First-principles data

With r2SCAN meta-GGA, we obtain for Ba₂AgTeO₆ [I4/m] a cell volume of 295.4 Å³, a number of formula units Z of 2 and a volume per atom of 14.77 Å³.
Calculations on Cd₅SSeTe₃ [Cm] with r2SCAN meta-GGA yield a cell volume of 634.1 Å³, a number of atoms in the cell of 20 and a volume per atom of 31.71 Å³.
With GGA-PBE, we obtain for MgHg₃Ti₂Se₈ [C2] a cell volume of 808.5 Å³ and a number of formula units Z of 2.
With GGA-PBEsol, we obtain for V₂WSi₆ [C222] a cell volume (Z = 2) of 229.7 Å³.
With GGA-PBEsol, we obtain for ReRh₂Al₃ [P4/mmm] a cell volume (Z = 1) of 80.53 Å³ and a volume per atom of 13.42 Å³.
With HSE06 hybrid DFT, we obtain for PtCuAl₂ [P6̄m2] a cell volume (Z = 1) of 57.96 Å³.
With r2SCAN meta-GGA, we obtain for CuBSSe [I212121] a cell volume (Z = 4) of 246.5 Å³.
Calculations on Zn₃P₂S₈ [P4̄n2] with HSEsol yield a cell volume (Z = 2) of 544.4 Å³.
With r2SCAN meta-GGA, we obtain for AcMgNi4 [F-43m] a cell volume (24 atoms) of 372.5 Å³ and a volume per atom of 15.52 Å³.
Calculations on ScBAl₂N₄ [Pm] with MACE-MPA-0 (machine-learned potential) yield a cell volume (8 atoms) of 82.99 Å³ and a volume per atom of 10.37 Å³.
With PBE+D3(BJ), we obtain for WVS2Se2 [P-6m2] a cell volume (Z = 1) of 109.6 Å³.
With r²SCAN+rVV10, we obtain for KMgCl₃ (potassium magnesium trichloride) [Pm3̄m] a cell volume of 120.3 Å³, a number of atoms in the cell of 5 and a volume per atom of 24.06 Å³.
With PET-OMAD-S (machine-learned potential), we obtain for SrGaSi [P-6m2] a cell volume of 69.35 Å³ and a number of formula units Z of 1.
Calculations on Li₄Ni₃Mn₃Te₂O₁₆ [Cm] with r²SCAN+U yield a cell volume (Z = 2) of 572.3 Å³.
With r2SCAN meta-GGA, we obtain for MgHfP₂ [R3̄m] a cell volume (hexagonal axes) of 224.8 Å³, a number of atoms in the cell of 12 and a volume per atom of 18.73 Å³.
With r²SCAN+SOC, we obtain for Sc₃Hf₂TiIr₆ [Cmmm] a cell volume of 399.7 Å³ and a number of atoms in the cell of 24.